Q: What does DFT-r2SCAN give for Sr$_{5}$IrAg (space group C2/c, monoclinic)?
A: The energy above the hull (EAH) is 78 meV per atom, the atomisation energy per atom is 2.85 eV atom⁻¹, the Fermi-level density of states is 0.56 per eV per atom, the bare Sommerfeld coefficient is 9.31 mJ/(mol K²), the density ρ is 3.96 g cm⁻³ and the formation enthalpy with spin-orbit coupling is -0.120 eV atom⁻¹.